First-principles data

compound, space group, theory, remark, result
ordered Cd0.6Zn0.4Se0.2Te0.8, I-4m2, LDA, -, unit-cell volume (20 atoms) 580.5 Å³
Co4CrFe3, R-3m, r2SCAN, -, unit-cell volume (hexagonal axes) 276.0 Å³; number of formula units Z 3
ClF2Na, I-4m2, PBE, -, unit-cell volume 193.3 Å³; number of formula units Z 2
Ti2P, P-62m, SevenNet-0 (machine-learned potential), -, unit-cell volume (9 atoms) 132.8 Å³; volume per atom 14.75 Å³
AlIr2SiSr2, P4mm, PBEsol, -, unit-cell volume 137.2 Å³; number of atoms in the cell 6
In2Y, Cmmm, r2SCAN, -, unit-cell volume (Z = 4) 304.2 Å³
CuH, P6_3mc, PBE, -, unit-cell volume 31.87 Å³; number of formula units Z 2; volume per atom 7.968 Å³
dreyerite (BiO4V), -, r2SCANh, -, unit-cell volume (24 atoms) 340.8 Å³
GeLaPt3, P4mm, r2SCAN, -, unit-cell volume 96.75 Å³; number of atoms in the cell 5
CeYNi2Bi2, P-4m2, PBEsol, -, unit-cell volume 134.1 Å³; number of atoms in the cell 6
AgCuFe2O4, P-6m2, PBEsol, doubtful: it relaxed to a cell whose proportions differ from the given one's by over 8%, unit-cell volume 82.06 Å³; number of formula units Z 1
ordered Hf0.5Ti0.5WO4, P2/m, PBEsol, -, unit-cell volume (12 atoms) 135.7 Å³
CuRh3, I4/mmm, PET-OMAD-S (machine-learned potential), -, unit-cell volume 104.1 Å³; number of atoms in the cell 8
CsHfTe2, R3m, r2SCAN, -, "unit-cell volume (hexagonal axes, Z = 3) 411.9 Å³"
AgMgY2, P4mm, PBEsol, -, unit-cell volume (Z = 1) 98.09 Å³
CoO3Sn, R-3, rigid-ion Morse (force field), -, unit-cell volume (hexagonal axes) 344.7 Å³; number of formula units Z 6
2H-Se2Ta, -, vdW-DF-cx, -, unit-cell volume 130.6 Å³; number of atoms in the cell 6
AlCuScZn, F-43m, r2SCAN, -, unit-cell volume (Z = 4) 243.8 Å³
Br4Cu2Zn, I-42m, r2SCAN, -, unit-cell volume 355.6 Å³; number of formula units Z 2; volume per atom 25.40 Å³
In3N2Sr2, P2/m, r2SCAN, -, unit-cell volume (70 atoms) 1476 Å³; volume per atom 21.09 Å³
LiNbO3, R3m, LDA, -, unit-cell volume (hexagonal axes) 179.9 Å³; number of formula units Z 3
HfNTi2, Cmmm, PET-OMat-S (machine-learned potential), -, unit-cell volume (8 atoms) 119.2 Å³; volume per atom 14.90 Å³
Mg4Pt7Si6, Im-3m, r2SCAN, -, unit-cell volume (Z = 2) 520.9 Å³
BeAlSiO4(OH), P21/c, revTPSS, -, unit-cell volume 316.4 Å³; number of formula units Z 4
Al2InRbTe5, Cm, r2SCAN+rVV10, -, unit-cell volume 646.0 Å³; number of formula units Z 2
GeZrSi2O8, I-4m2, PBEsol, -, unit-cell volume (Z = 2) 245.3 Å³
AgGaS2, P-6m2, LDA, -, unit-cell volume (8 atoms) 173.6 Å³
PtSiTa, P2_1/m, SOGGA, -, unit-cell volume (Z = 2) 90.25 Å³; volume per atom 15.04 Å³
Co6Li11O18, P1, r2SCAN+U, -, unit-cell volume 285.2 Å³; number of formula units Z 1; volume per atom 8.150 Å³
ordered PbSe0.5Te0.5, R-3m, PET-OMAD-S (machine-learned potential), -, unit-cell volume (hexagonal axes) 370.3 Å³; number of atoms in the cell 12; volume per atom 30.86 Å³
MoO6RbTe, P312, PBEsol, -, unit-cell volume (9 atoms) 152.0 Å³; volume per atom 16.89 Å³
AlC4HfTa2, Pmmm, PBEsol, -, unit-cell volume (Z = 1) 87.42 Å³